Simulation summary

## tetragonal Ti8MnCu3 (P4/mmm, #123)
r²SCAN results
energy above hull (E_hull): 20 meV atom⁻¹
cohesive energy: 4.45 eV atom⁻¹
DOS(E_F): 0.61 per eV per atom
bare linear specific-heat coefficient γ_b: 17.3 mJ/(mol K²)
calculated density: 5.62 g/cm3